Simulation summary

crystal	space group	method	valence spin splitting [meV]	valence spin splitting coefficient α [eV Å]	conduction spin splitting [meV]	conduction spin splitting coefficient α [eV Å]
CaBiBF10	P2_1/c	r2SCAN + SOC	0.00	0.00	0.00	0.00